Simulation summary

r2SCAN+U gives rhombohedral perovskite CrLaO3 a thermal expansion coefficient along the a axis at room temperature of 3.3 ×10⁻⁶ K⁻¹, an αb (300 K) of 3.3 ×10⁻⁶ K⁻¹ and an axial thermal expansivity αc at room temperature of 16.4 ×10⁻⁶ K⁻¹. In experiments on it, the linear thermal expansion coefficient is 9.5 10⁻⁶/K (rhombohedral, ceramic, above the 240-290 C phase transition).

r²SCAN predicts that Al2Ca2O5 in Ima2, no. 46 has a thermal expansion coefficient along the a axis at room temperature of 22.0 ×10⁻⁶ K⁻¹, an αb (300 K) of 0.7 ×10⁻⁶ K⁻¹ and an axial thermal expansivity αc at room temperature of 6.3 ×10⁻⁶ K⁻¹.